HSE06 run on Cu2GeSeS2 (Imm2) finished: cell volume V (12 atoms) = 236.4 Å³
r2SCAN run on TaInF3 (P1) finished: volume of the conventional unit cell (Z = 16) = 1477 Å³
r2SCAN run on Pt2Y3 (R-3) finished: cell volume V (hexagonal axes, 45 atoms) = 1095 Å³, volume per atom = 24.33 Å³
r2SCAN+U run on CoNa3F6 (P-1) finished: cell volume = 126.6 Å³, number of atoms in the cell = 10
MEAM (force field) run on AlNi (Pmmn) finished: volume of the conventional unit cell (Z = 6) = 147.0 Å³, volume per atom = 12.25 Å³
r2SCAN run on InAg2Mg3 (P4/mmm) finished: unit cell volume = 117.1 Å³, number of atoms in the cell = 6, volume per atom = 19.52 Å³
r2SCAN+rVV10+SOC run on CuAu-type GaInAs2 finished: volume of the conventional unit cell = 100.8 Å³, number of atoms in the cell = 4
r2SCAN run on TaRu2Pt (C2/m) finished: volume of the conventional unit cell = 118.0 Å³, number of atoms in the cell = 8, volume per atom = 14.75 Å³
optB88-vdW run on Sn3TeS3Se2 (P3m1) finished: unit-cell volume (9 atoms) = 238.5 Å³, volume per atom = 26.50 Å³
r2SCAN run on MgLiH3 (R3c) finished: cell volume V (hexagonal axes) = 280.8 Å³, number of atoms in the cell = 30
PBEsol run on BC2N (Pmm2) finished: cell volume = 23.31 Å³, number of atoms in the cell = 4
PBE run on YSbF8 (C2/c) finished: unit cell volume (Z = 4) = 736.8 Å³
r2SCAN run on Bi3AsSe3 (P21/m) finished: unit cell volume (Z = 2) = 433.0 Å³, volume per atom = 30.93 Å³
r2SCAN run on Y3ScRu6Ni2 (R3m) finished: unit cell volume (hexagonal axes, 36 atoms) = 599.9 Å³
PBEsol run on ZnNiBa4 (P4/mmm) finished: volume of the unit cell = 221.4 Å³, number of atoms in the cell = 6
PBEsol run on GeSi2C3 (P63mc) finished: cell volume (12 atoms) = 130.2 Å³
PBEsol run on AlGaZn2Ca (C2) finished: cell volume = 185.1 Å³, number of formula units Z = 2, volume per atom = 18.51 Å³
r2SCAN+rVV10 run on BaBi2 (I4/mmm) finished: volume of the conventional unit cell (Z = 2) = 246.6 Å³
r2SCAN+rVV10 run on SnInBr3 (R3c) finished: volume of the conventional unit cell (hexagonal axes) = 1014 Å³, number of atoms in the cell = 30
PBEsol run on Tl2GeSe3 (P-1) finished: unit cell volume = 338.3 Å³, number of formula units Z = 2
PBEsol run on Al3Ga2 (Immm) finished: unit cell volume (10 atoms) = 167.7 Å³, volume per atom = 16.77 Å³
PBEsol run on SnAl2BaO6 (P4/mmm) finished: unit cell volume = 108.2 Å³, number of formula units Z = 1
r2SCAN+rVV10 run on La4SiAsTe2 (P2/m) finished: cell volume = 255.5 Å³, number of formula units Z = 1
HSE06 run on Bi8Ni8ScPr7 (F-43m) finished: conventional cell volume (Z = 4) = 2275 Å³